DFT results

crystal	space group	method	result
Zr2Fe7	C2/m, monoclinic	r²SCAN	D(E_F) 0.57 per eV per atom
La9In2Sn	P4/mmm, tetragonal	r²SCAN	Bader volume averaged over La sites 29.7 Å^3; Bader volume averaged over In sites 41.2 Å^3; Bader volume averaged over Sn sites 41.8 Å^3
YHfZr	P3m1	HSE	volume per atom 25.9 Å³ per atom
Ag6AuSb	P4/mmm	r²SCAN	DOS(E_F) (with SOC) 0.29 per eV per atom